DFT results

VMgCa₂O₄ (space group Cmmm) / GGA-PBEsol (remark: not the ground state) / total spin moment: 3.00 μB per formula unit
Bi₂PtSc₄ (space group I4/mcm) / r²SCAN / total spin moment: 0.00 μB per formula unit
LaP₂O₆F (space group P1̄) / r²SCAN+rVV10 / magnetic moment: 0.00 μB/formula unit
In₄MgNa₃ (space group P4/mmm) / r²SCAN / magnetic moment: 0.00 μB per formula unit
Au₂BaSiSe₄ (space group I222) / r²SCAN / net moment per formula unit: 0.00 μB
PtCo3Al4 (space group Im-3m) / HSE06 (remark: another spin order may be lower) / magnetic moment per formula unit: 3.36 μB
Mn₂CoFe₃ (space group P4/mmm) / GGA-PBEsol (remark: doubtful; another spin order may be lower) / net moment: 2.78 μB/formula unit
InCe₂K₃S₆ (space group C2/m) / r²SCAN+rVV10 / magnetic moment: 0.00 μB per formula unit
MoSi2-type ZnTi₂ (space group I4/mmm) / r²SCAN / magnetic moment: 0.00 μB/formula unit
ZrSbO₄ (space group P1̄) / r²SCAN / magnetic moment per formula unit: 0.00 μB
As₂Te (space group R3̄) / HSE06+D3 / net magnetic moment: 0.00 μB per formula unit
CdTe (space group I4/mmm) / GGA-PBE / total spin moment: 0.00 μB per formula unit
NiCaNa₂ (space group Cmcm) / r²SCAN (remark: the magnetic order is undecided) / magnetic moment: 0.00 μB per formula unit
Ti4NbCN4 (space group P63/mmc) / r²SCAN / magnetic moment: 0.00 μB per formula unit
Am₆NiSi₂S₁₄ (space group P3) / r²SCAN / net magnetic moment: 34.00 μB per formula unit
Cu₃Ca₄Si (space group Pmm2) / r²SCAN / total magnetic moment per formula unit: 0.00 μB